Crystal & Method & Remark & Result \\
\hline
Y(0001) on top of CaF2(110) & r2SCAN+rVV10 & - & interfacial separation 2.55 Å \\
Cu3Au(111) on top of CaTiO3(100) & r2SCAN+rVV10 & - & interfacial separation 2.00 Å \\
monolayer MoSe2 on TaN(100) & r2SCAN+rVV10 & - & interfacial spacing 2.786 Å; WF of the contact 3.137 eV; sheet-induced vacuum level shift 1.166 eV \\
Zn(0001) on top of YTaO4(−111) & r2SCAN+rVV10 & - & interfacial separation 2.44 Å \\
Sr(001) on top of LaScO3(100) & r2SCAN+rVV10 & - & interfacial separation 1.96 Å \\
CuZn(110) on top of brookite-type TiO2(001) & r2SCAN+rVV10 & - & interfacial separation 1.92 Å \\
Ta(110) on SiC(110) (zinc blende structure) & r2SCAN+rVV10 & - & interfacial separation 1.89 Å \\
CoAl(110) on top of MgSiN2(010) & r2SCAN+rVV10 & - & interfacial separation 1.57 Å \\
Pb(111) on top of rutile-type TiO2(101) & r2SCAN+rVV10 & - & interfacial separation 2.56 Å \\
Al(111) on La2SiO5(−101) (X1 oxyorthosilicate structure) & r2SCAN+rVV10 & - & interfacial separation 2.14 Å \\
W(110) on top of SrO-ended SrTiO3(001) & r2SCAN+rVV10 & the interface didn't stay intact & interfacial separation 2.33 Å \\
RuAl(110) on top of RuO2(101) & r2SCAN+rVV10 & - & interfacial separation 1.25 Å \\
Au(001) on top of rutile-type TiO2(101) & r2SCAN+rVV10 & - & interfacial separation 2.13 Å \\
Au(111) on top of SnO2(101) & r2SCAN+rVV10 & - & interfacial separation 2.13 Å \\
Mo(110) on Si3N4(10−10) (β-silicon nitride structure) & r2SCAN+rVV10 & - & interfacial separation 1.74 Å \\
Rh(001) on top of SrMoO4(001) & r2SCAN+rVV10 & - & interfacial separation 1.77 Å \\
Ta(110) on top of Sr-ended SrHfO3(101) & r2SCAN+rVV10 & - & interfacial separation 2.44 Å \\
Au(111) on top of VC(110) & r2SCAN+rVV10 & - & interfacial separation 2.12 Å \\
Ag(111) on top of MgCO3(10−14) & r2SCAN+rVV10 & - & interfacial separation 2.65 Å \\
NbN(100)/BiOCl monolayer contact & r2SCAN+rVV10 & - & interfacial spacing 2.78 Å; WF of the contact 3.14 eV; sheet-induced vacuum level shift 0.954 eV \\
Ta(110) on top of B-ended NbB2(0001) & r2SCAN+rVV10 & - & interfacial separation 1.70 Å \\
Re(0001) on top of Ca-ended CaSnO3(010) & r2SCAN+rVV10 & - & interfacial separation 2.38 Å \\
Ba(110) on KBr(110) (rock salt structure) & r2SCAN+rVV10 & - & interfacial separation 3.06 Å \\
Ir(001) on top of YF3(010) & r2SCAN+rVV10 & - & interfacial separation 2.39 Å \\
Mo(110) on KBr(001) (rock salt structure) & r2SCAN+rVV10 & - & interfacial separation 2.44 Å \\
Ag(111) on top of YF3(001) & r2SCAN+rVV10 & - & interfacial separation 2.38 Å \\